Compound; Space group; Functional; Result
SnInTi6; Pm-3; r²SCAN; "unit-cell volume 147.0 Å³; number of atoms in the cell 8; volume per atom 18.37 Å³"
WSeF2; P31m; r2SCAN+U+rVV10; "cell volume 430.8 Å³; number of formula units Z 6"